Calculations on Cs5N2I4 (space group P2/m) with r²SCAN+rVV10 shifted to the HSE06 gap yield a direct absorption coefficient at 589 nm of 0.068 per μm.

Calculations on Tl4CaPu3O12 (space group Im-3m) with r²SCAN shifted to the HSE06 gap yield a direct absorption coefficient at 589 nm of 8.7 per μm and a theoretical maximum power conversion efficiency of a 0.5 μm thick solar cell from direct absorption of 19.7 %.

Calculations on Eu2MnH6 (space group Fm-3m) with r²SCAN shifted to the HSE06 gap yield a direct absorption coefficient at 589 nm of 69 per μm and a theoretical maximum power conversion efficiency of a 0.5 μm thick solar cell from direct absorption of 20.8 %.

With r²SCAN shifted to the HSE06 gap, we obtain for Mg30AlSnO32 (space group P4/mmm) a direct absorption coefficient at 589 nm of 0.30 per μm.

With r²SCAN shifted to the HSE06 gap, we obtain for TiCrFeAl (space group F-43m) a direct absorption coefficient at 589 nm of 4.5 per μm and a theoretical maximum power conversion efficiency of a 0.5 μm thick solar cell from direct absorption of 13.1 %.

Calculations on Ba2BiInO6 (space group Pn-3) with r²SCAN shifted to the HSE06 gap yield a direct absorption coefficient at 589 nm of 8.6 per μm and a theoretical maximum power conversion efficiency of a 0.5 μm thick solar cell from direct absorption of 21.2 %.

With r²SCAN shifted to the HSE06 gap, we obtain for Na10CaSi12 (space group I-43m) a direct absorption coefficient at 589 nm of 21 per μm and a theoretical maximum power conversion efficiency of a 0.5 μm thick solar cell from direct absorption of 27.7 %.

With r²SCAN+U shifted to the HSE06 gap, we obtain for Sr2NiZrO6 (space group Fm-3m) a direct absorption coefficient at 589 nm of 0.00 per μm and a theoretical maximum power conversion efficiency of a 0.5 μm thick solar cell from direct absorption of 8.1 %.

Calculations on HfRuTe (space group F-43m) with r²SCAN shifted to the HSE06 gap yield a direct absorption coefficient at 589 nm of 5.2 per μm and a theoretical maximum power conversion efficiency of a 0.5 μm thick solar cell from direct absorption of 21.5 %.

With r²SCAN shifted to the HSE06 gap, we obtain for SrCaSn (space group F-43m) a direct absorption coefficient at 589 nm of 14 per μm and a theoretical maximum power conversion efficiency of a 0.5 μm thick solar cell from direct absorption of 31.3 %.

With r²SCAN+U shifted to the HSE06 gap, we obtain for Ba2LuCrO6 (space group Fm-3m) a direct absorption coefficient at 589 nm of 15 per μm and a theoretical maximum power conversion efficiency of a 0.5 μm thick solar cell from direct absorption of 27.0 %.

With r²SCAN shifted to the HSE06 gap, we obtain for CoScTe (space group F-43m) a direct absorption coefficient at 589 nm of 25 per μm and a theoretical maximum power conversion efficiency of a 0.5 μm thick solar cell from direct absorption of 20.0 %.